Within DFT-PBEsol, Fr2Na3I5 in C2/m, No. 12 is found to have a cell volume (20 atoms) of 859.2 Å³.
Pd2PtAl3 in P4/mmm was studied in optB88-vdW, where its cell volume (6 atoms) equals 87.65 Å³ and its volume per atom equals 14.61 Å³.
Within GFN1-xTB (tight binding), NbMo3S4Se4 in P-6m2, No. 187 (remark: doubtful: it relaxed to a cell whose proportions differ from the given one's by over 8%) is found to have a cell volume of 220.6 Å³ and a number of atoms in the cell of 12.
PtAuAgZn in P4mm, No. 99 was studied in DFT-PBEsol, where its cell volume (Z = 1) equals 61.66 Å³.
Within SevenNet-l3i5 (machine-learned potential), AuFeMn2O6 in R3, No. 146 is found to have a cell volume (hexagonal axes, 30 atoms) of 332.3 Å³.
Within DFT-PBEsol, LiMnBO3 in P-6 is found to have a cell volume of 177.3 Å³, a number of atoms in the cell of 18 and a volume per atom of 9.850 Å³.
PtRuPd2Ni2Si3 in Amm2, No. 38 was studied in MACE-MPA-0 (machine-learned potential), where its cell volume equals 237.0 Å³ and its number of formula units Z equals 2.
CuInO in P1, No. 1 was studied in DFT-r2SCAN, where its cell volume (78 atoms) equals 1063 Å³.
SrNi3Ge2 in P6_3/mmc, No. 194 was studied in DFT-PBEsol, where its cell volume equals 195.0 Å³ and its number of atoms in the cell equals 12.
Within SevenNet-l3i5 (machine-learned potential), Sr2YAgS4 in P2/m, No. 10 is found to have a cell volume of 196.4 Å³, a number of atoms in the cell of 8 and a volume per atom of 24.55 Å³.
Within PET-OMat-S (machine-learned potential), Sc2TiMgN in P4/mmm, No. 123 is found to have a cell volume of 85.77 Å³ and a number of atoms in the cell of 5.
TiTa2C3 in Cmcm, No. 63 was studied in DFT-PBEsol, where its cell volume equals 255.6 Å³ and its number of atoms in the cell equals 24.
Within DFT-r2SCAN, Li2ThMoN4 in I-42m, No. 121 is found to have a cell volume (Z = 2) of 193.8 Å³.
Within N12, Hf2CuGa in Amm2, No. 38 is found to have a cell volume (Z = 2) of 138.9 Å³ and a volume per atom of 17.36 Å³.
SnTiSiGeO7 in P1 was studied in DFT-r2SCAN, where its cell volume equals 134.0 Å³ and its number of formula units Z equals 1.
Within DFT-r2SCAN, Y3RhPd2InSn2 in Amm2, No. 38 is found to have a cell volume (Z = 2) of 385.6 Å³.